DFT results

| Compound | Space group | Method | Remark | Result |
|---|---|---|---|---|
| BeMgSi2As4 | I-4 | PET-OMAD-S (machine-learned potential) | - | lowest optical phonon at the zone centre (negative if imaginary) 85.36 cm⁻¹; mean linear thermal expansion coefficient at 300 K 4.070 10⁻⁶/K; mean Grüneisen parameter at 300 K 0.493; heat capacity at constant pressure at 300 K 172.40 J/(mol K); entropy at 298.15 K 211.36 J/(mol K) |
| RuZn7 | Fm-3m | DFT-r2SCAN | - | energy above hull 57 meV/atom; cohesive energy 2.16 eV/atom; states at Fermi level 0.45 per eV per atom; unenhanced Sommerfeld coefficient 8.56 mJ/(mol K²); density 8.45 g/cm³ |
| a-SiC1.381 (ρ = 2.608 g/cm³) | - | r2SCAN+rVV10 | a learned potential made the glass | vibrational entropy at 300 K 1.23 k_B per atom; zero-point energy 106 meV/atom |
| MnGa12 | Im-3 | PBEsol+DMFT | - | electronic heat capacity coefficient γ 23.00 mJ/(mol K²) |